DFT results

3C-carborundum (F4̄3m, cubic) | PBE | cell volume (Z = 4) 84.03 Å³ | volume per atom 10.50 Å³
CaIn₂S₃O (Cm, monoclinic) | HSE06 | conventional cell volume (Z = 2) 296.9 Å³
Sr₆MgPdHg₂ (Immm, orthorhombic) | r2SCAN | unit cell volume (40 atoms) 1446 Å³
GeSiCSn (R3m, rhombohedral) | PBE | cell volume (hexagonal axes) 230.8 Å³ | number of formula units Z 3 | volume per atom 19.24 Å³
La₄Pd₁₂As (Im3̄m, cubic) | r2SCAN | unit cell volume (Z = 2) 638.9 Å³
TiGeSi (F222, orthorhombic) | CHGNet 0.3.0 (machine-learned potential) | volume of the conventional unit cell 364.8 Å³ | number of atoms in the cell 24 | volume per atom 15.20 Å³
Ti₂TaSi₃ (P2/m, monoclinic) | HSE12+SOC | volume of the unit cell (Z = 1) 87.51 Å³
hcp copper | PBEsol | unit cell volume (2 atoms) 22.54 Å³
Fe₃NiP₂ (Pmc2₁, orthorhombic) | r2SCAN | cell volume V (Z = 2) 131.3 Å³
Fe₂TaSi (Fm3̄m, cubic) | PBE | cell volume 200.3 Å³ | number of formula units Z 4
SnSi5 (C222) | mBEEF | cell volume 529.1 Å³ | number of formula units Z 4 | volume per atom 22.05 Å³
MoWC2 (P-3m1) | PBEsol | unit cell volume (4 atoms) 41.24 Å³
LiMgSc₅V₂N₈ (P3m1, trigonal) | r2SCAN | cell volume V (Z = 1) 178.5 Å³
TaOs (P4/mmm) | r2SCAN | cell volume V (Z = 1) 31.98 Å³
CuZn4O5 (Immm) | r2SCAN | volume of the unit cell 194.0 Å³ | number of formula units Z 2 | volume per atom 9.700 Å³
In₄AlP₄Sb (Imm2, orthorhombic) | PBEsol | unit cell volume (20 atoms) 517.9 Å³
CrFe₂SnGe₂ (Cmmm, orthorhombic) | r2SCAN | cell volume V 191.2 Å³ | number of atoms in the cell 12
L12 NdPt₃ | PBEsol | cell volume V 69.12 Å³ | number of atoms in the cell 4
Al₅P₂As₃ (Imm2, orthorhombic) | GFN1-xTB (tight binding) | unit cell volume 430.0 Å³ | number of formula units Z 2 | volume per atom 21.50 Å³
Zr₃Te₄Se₂ (Cm, monoclinic) | r2SCAN+rVV10 | unit cell volume 528.7 Å³ | number of atoms in the cell 18
chalcopyrite magnesium silicon arsenide (I4̄2d, tetragonal) | PBE | unit cell volume (16 atoms) 385.7 Å³ | volume per atom 24.10 Å³
BeHgZnS₃ (Imm2, orthorhombic) | r2SCAN | volume of the unit cell (Z = 2) 234.8 Å³ | volume per atom 19.57 Å³
GeSiO4 (Cmmm) | SevenNet-l3i5 (machine-learned potential) | volume of the conventional unit cell 105.4 Å³ | number of formula units Z 2
SrAl₂Si₂ (P3̄m1, trigonal) | r2SCAN | unit cell volume 113.0 Å³ | number of atoms in the cell 5
InGaSb₂ (P3m1, trigonal) | LAK | unit cell volume 136.2 Å³ | number of atoms in the cell 4 | volume per atom 34.06 Å³
ScAlO3 (R3c) | r2SCAN | volume of the conventional unit cell (hexagonal axes) 292.8 Å³ | number of formula units Z 6 | volume per atom 9.760 Å³
TiTa₂C (Cmmm, orthorhombic) | r2SCAN | unit cell volume (Z = 2) 121.2 Å³
SrSb₃ (C2/m, monoclinic) | r2SCAN+rVV10 | unit cell volume (Z = 4) 514.2 Å³
AgGaSeS (Pmm2, orthorhombic) | HSE06 | cell volume (4 atoms) 93.32 Å³ | volume per atom 23.33 Å³
ZrRuC (P6̄2m, hexagonal) | PBEsol | conventional cell volume 111.3 Å³ | number of atoms in the cell 9 | volume per atom 12.37 Å³
TaWS2Te2 (P3m1) | r2SCAN+rVV10 | conventional cell volume 135.3 Å³ | number of formula units Z 1
La₂HfSn₂ (Immm, orthorhombic) | r2SCAN | unit cell volume 302.5 Å³ | number of atoms in the cell 10